- Sc$_2$Ni$_2$Si$_3$ (space group Cmcm, No. 63): DFT-r2SCAN plasma frequency 2.34 eV, rms Fermi velocity 2.64 ×10⁵ m/s, resistivity times mean free path 27.5 ×10⁻¹⁶ Ω m², lowest plasma frequency 1.82 eV, highest plasma frequency 2.76 eV, resistivity times mean free path along best axis 21.3 ×10⁻¹⁶ Ω m²
- PtS$_4$F (space group P$\bar{1}$, No. 2), conduction electrons: r²SCAN + spin-orbit coupling Seebeck coefficient at 300 K (doping 1e+18 per cm³) -606 μV/K, Seebeck coefficient at 300 K (doping 1e+19 per cm³) -409 μV/K, Seebeck coefficient at 300 K (doping 1e+20 per cm³) -223 μV/K, Seebeck coefficient at 300 K (doping 1e+21 per cm³) -83 μV/K